Computed values

| Compound | Space group | System | Method | Remark | Calculated E_gap [eV] |
|---|---|---|---|---|---|
| BaTeF6 | C2/m | on the lattice of SrTeF6 | DD-RSH-CAM | doubtful: a control may not isolate what it is meant to, or may not be quite as described | 8.33 |
| Ag8Hf4(AsO4)(PO4)7 | P1 | - | r²SCANh | - | 3.20 |
| FeScGeSe5 | Cm | - | r²SCAN+rVV10 | - | 0.77 |
| Ti2Ta2AlC3 MAX phase | - | - | r²SCAN | - | 0.00 |